At the r²SCAN+rVV10 level, C2F33N2OP5 (space group Cm) shows a density of 2.44 g/cm3, a formation energy with respect to competing phases of 29 meV atom⁻¹ and an atomisation energy per atom of 4.17 eV per atom.
According to r²SCAN+rVV10, a-Si–Mg–Sr–O (29.3 at.% Si, 3.5 at.% Mg, 2.5 at.% Sr and 64.7 at.% O) (remark: a learned potential made the glass) has a density of 2.485 g/cm3, a Young's modulus of elasticity of 64.125 GPa, an avg. CN of cations of 4.243, an average bond length of 1.779 angstrom and an energy of formation ΔEf of -2.985 eV per atom.
At the GGA-PBEsol level, Li2Ni3Zn4 (space group P-3m1) shows a density of 7.11 g/cm3, a formation energy with respect to competing phases of 32 meV atom⁻¹ and a N(EF) of 0.45 per eV per atom.
At the r²SCAN level, CaIrPdSn2 (space group P4/nmm) shows a density of 8.68 g/cm3.
According to r²SCAN, Fe3Al2Si (space group P-3m1) has a density of 6.17 g/cm3, a formation energy with respect to competing phases of 66 meV atom⁻¹, an atomisation energy per atom of 4.51 eV per atom and a N(EF) of 0.46 per eV per atom.
At the r²SCAN level, Fe3Ir4Al8 (space group Pm-3m) shows a density of 9.51 g/cm3.
According to r²SCAN+rVV10, ordered Mg0.5Hg0.25Cd0.25Te (space group I-42m) has a density of 5.30 g/cm3, a formation energy with respect to competing phases of 8 meV atom⁻¹ and an atomisation energy per atom of 2.62 eV per atom.
According to r²SCAN, Ga2Mg3Si2 (space group Immm) has a density of 3.30 g/cm3, a formation energy with respect to competing phases of 117 meV atom⁻¹, an atomisation energy per atom of 2.91 eV per atom and a N(EF) of 0.24 per eV per atom.
At the r²SCAN+rVV10 level, amorphous Ge31Ga11Se48Te10 (remark: a learned potential made the glass) shows a density of 4.75 g/cm3.
According to r²SCAN+rVV10, Al3SbTe3 (space group Pna21) has a density of 4.44 g/cm3, a formation energy with respect to competing phases of 16 meV atom⁻¹ and an atomisation energy per atom of 3.49 eV per atom.
At the r²SCAN+rVV10 level, NbS5W (space group P21/m) shows a density of 5.396 g/cm3, a mean NN distance of 2.333 angstrom, a unit cell dimension a of 9.015 angstrom, a length of lattice vector b of 3.306 angstrom, a c-axis lattice parameter of 9.807 angstrom and a conventional-cell β of 113.0 deg.
According to r²SCAN, FeGaV2 (space group Ama2) has a density of 7.35 g/cm3.
According to r²SCAN, Ba8Pd2Ag (space group C2/m) has a density of 4.18 g/cm3.
According to r²SCAN, Zr2AgSi (space group P4/mmm) has a density of 7.142 g/cm3, a mean NN distance of 2.875 angstrom, a unit cell dimension a of 3.007 angstrom, a c-axis lattice parameter of 8.188 angstrom and a ⟨d⟩ from the Si site to its 12 NNs of 2.889 angstrom.
According to r²SCAN, AsGa6P4Sb (space group C222) has a density of 4.659 g/cm3, a mean NN distance of 2.403 angstrom, a unit cell dimension a of 5.600 angstrom, a length of lattice vector b of 16.80 angstrom, a c-axis lattice parameter of 5.599 angstrom and a ⟨d⟩ from the Ga site to its 4 NNs of 2.427 angstrom.
According to r²SCAN, La3N6V2 (space group I4/mmm) has a density of 6.58 g/cm3, a formation energy with respect to competing phases of -140 meV atom⁻¹, an atomisation energy per atom of 6.07 eV per atom and a N(EF) of 0.25 per eV per atom.
According to r²SCAN+rVV10, HgTe (space group Pnnm) has a density of 8.23 g/cm3, a formation energy with respect to competing phases of 9 meV atom⁻¹ and an atomisation energy per atom of 1.78 eV per atom. Experiment gives HgTe (F-43m) a density of 8.1 g/cm³ and a cohesive energy of 1.6 eV per atom (298 K).
At the r²SCAN level, B2Be2O5 (space group Cm) shows a density of 3.04 g/cm3, a formation energy with respect to competing phases of 116 meV atom⁻¹ and an atomisation energy per atom of 6.45 eV per atom.
According to r²SCAN+D3(BJ), P2S3 (space group Pnma) has a density of 2.584 g/cm3, a mean NN distance of 2.132 angstrom, a unit cell dimension a of 10.89 angstrom, a length of lattice vector b of 3.328 angstrom, a c-axis lattice parameter of 11.22 angstrom and an average distance between P and its 3 nearest neighbours of 2.250 angstrom.
At the r²SCAN+rVV10 level, a-Si–B–Ge–Sr–O (18.7 at.% Si, 10.1 at.% B, 4.3 at.% Ge, 2.9 at.% Sr and 64 at.% O) (remark: a learned potential made the glass) shows a density of 2.57 g/cm3.
At the r²SCAN level, BiTeO4 (space group C2/c) shows a density of 7.64 g/cm3.
At the r²SCAN level, cubic double perovskite AlNbO6Sr2 shows a density of 5.50 g/cm3, a formation energy with respect to competing phases of -47 meV atom⁻¹ and an atomisation energy per atom of 6.35 eV per atom.
At the r²SCAN+rVV10 level, Mg3MoO6 (space group R-3) shows a density of 4.10 g/cm3, a formation energy with respect to competing phases of 63 meV atom⁻¹ and an atomisation energy per atom of 5.52 eV per atom.
According to r²SCAN, NiSiP2 (space group Ima2) has a density of 3.688 g/cm3, a mean NN distance of 2.186 angstrom, a unit cell dimension a of 7.209 angstrom, a length of lattice vector b of 7.428 angstrom and a c-axis lattice parameter of 10.01 angstrom.
At the r²SCAN+rVV10 level, Ta2Bi2O (space group P-1) shows a density of 11.53 g/cm3, a formation energy with respect to competing phases of 79 meV atom⁻¹, an atomisation energy per atom of 5.74 eV per atom and a N(EF) of 0.34 per eV per atom.
At the r²SCAN level, FeNi5Te4 (space group Pc) shows a density of 7.68 g/cm3, a formation energy with respect to competing phases of 200 meV atom⁻¹, an atomisation energy per atom of 3.69 eV per atom and a N(EF) of 0.66 per eV per atom.
According to r²SCAN, Rb3KBa2Cu2 (space group P-3m1) has a density of 2.48 g/cm3, a formation energy with respect to competing phases of 25 meV atom⁻¹, an atomisation energy per atom of 1.86 eV per atom and a N(EF) of 0.74 per eV per atom.
According to r²SCAN, Sc6As3Se2 (space group C2/m) has a density of 4.56 g/cm3, a formation energy with respect to competing phases of 56 meV atom⁻¹, an atomisation energy per atom of 4.97 eV per atom and a N(EF) of 0.51 per eV per atom.
According to r²SCAN+rVV10, a-Ta–Nb–Bi–O (20.7 at.% Ta, 5.3 at.% Nb, 3.6 at.% Bi and 70.4 at.% O) (remark: a learned potential made the glass) has a density of 7.109 g/cm3, a Young's modulus of elasticity of 82.504 GPa, an avg. CN of cations of 5.700, an average bond length of 2.010 angstrom and an energy of formation ΔEf of -2.850 eV per atom.
According to r²SCAN, WZrTa2Ge2 (space group I4mm) has a density of 12.35 g/cm3, a mean NN distance of 2.692 angstrom, a unit cell dimension a of 3.845 angstrom, a c-axis lattice parameter of 14.23 angstrom and a ⟨d⟩ from the W site to its 5 NNs of 2.745 angstrom.
According to r²SCAN+rVV10, amorphous Al71B20Si9 oxide (remark: a learned potential made the glass) has a density of 2.862 g/cm3, a Young's modulus of elasticity of 125.086 GPa, an avg. CN of cations of 4.236, an average bond length of 1.729 angstrom and an energy of formation ΔEf of -3.045 eV per atom.
At the r²SCAN level, Ga2SZr4 (space group Pbam) shows a density of 6.13 g/cm3, a formation energy with respect to competing phases of 233 meV atom⁻¹, an atomisation energy per atom of 5.23 eV per atom and a N(EF) of 0.72 per eV per atom.